Simulation summary

Compound & Space group & Case & Functional & Remark & Calculated band gap [eV] & experiment \\
\hline
CoPtCu$_5$ & No. 8 & (001) in-plane biaxial strain of +2% & DFT (LDA) & - & 0.00 & - \\
Y$_3$SbO$_7$ & No. 2 & - & DFT-HSE06 & - & 5.05 & - \\
Na2PtH6 & Fm-3m & - & DFT-HSE06 & - & 4.61 & - \\
LuSiBO$_5$ & No. 14 & - & DFT-HSE06 & - & 6.88 & - \\
Mg2TeO5 & C2/c & - & DFT-HSE06 & - & 4.45 & - \\
BeCd$_3$S$_4$ & No. 215 & (001) in-plane biaxial strain of +1% & DFT-r2SCAN & - & 2.13 & - \\
Ca$_2$FeAl$_2$Si$_3$O$_{12}$(OH) & No. 11 & - & DFT-HSE06 & - & 3.75 & - \\
RaMgPb & No. 129 & - & DFT-r2SCAN & - & 0.00 & - \\
Hf$_3$CdC & No. 63 & cell parameters taken from Hf$_3$AlC & DFT-HSE06 & - & 0.00 & - \\
Tl$_3$F$_4$ & No. 166 & - & DFT-HSE06 & - & 3.80 & - \\
KAgHfF$_6$ & No. 149 & - & DFT-HSE06 & - & 5.36 & - \\
La4Pt4SbP3 & Imm2 & - & DFT (LDA) & - & 0.00 & - \\
LiHIBr & Cm & - & PBEsol+SOC & - & 3.15 & - \\
ScGaO2Se & P4mm & - & DFT-HSE06 & - & 2.14 & - \\
Au2AgZn & P4/mmm & at 12 GPa & BLYP & doubtful: it relaxed to a cell whose proportions differ from the given one's by over 8% & 0.00 & - \\
Sr$_2$Au$_2$Ge & No. 12 & - & DFT-r2SCAN & - & 0.00 & - \\
HfCrAl & No. 74 & - & DFT-HSE06 & - & 0.00 & - \\
Sr$_2$Sb & No. 139 & (100) slab, 12.4 Å thick & HSE03 & - & 0.00 & - \\
orthorhombic GeSe & - & - & optB86b-vdW & - & 0.63 & band gap = 1.08 eV (indirect) \\
Sr3In2As4 & Pnnm & - & r²SCAN+rVV10 & - & 0.54 & - \\
HfRuRh$_2$B & No. 123 & - & DFT-r2SCAN & - & 0.00 & - \\
CaFeCoP$_2$ & No. 119 & - & HSE12s & - & 0.00 & - \\
Cs4UBr7 & C2/m & - & r²SCAN+U & - & 2.19 & - \\
HPbSI & No. 12 & - & DFT-HSE06 & - & 2.63 & - \\
cotunnite-type SnCl2 & Pnma & on the r2SCAN+rVV10 structure & r²SCAN0 & - & 4.85 & band gap = 3.9 eV \\
Cs6PoO6 & R-3 & - & DFT-HSE06 & - & 2.68 & - \\
ordered HfMo$_{0.5}$W$_{0.5}$O$_5$ & No. 6 & +1% (001) biaxial strain, out-of-plane dimension fixed & HSE06@PBE & - & 2.61 & - \\
PuGeOSe$_2$ & No. 11 & - & DFT-HSE06 & - & 0.00 & - \\
Ag$_2$PbSeS$_2$ & No. 36 & - & HSE06+D3 & - & 0.24 & - \\
Ge(TeO$_3$)$_2$ & No. 147 & - & HSE06+D3 & - & 3.87 & - \\
ordered CdSe$_{0.75}$S$_{0.25}$ & No. 186 & - & DFT-HSE06 & - & 1.68 & - \\
Ca$_4$AsSe$_2$I & No. 10 & - & DFT-HSE06 & - & 1.28 & - \\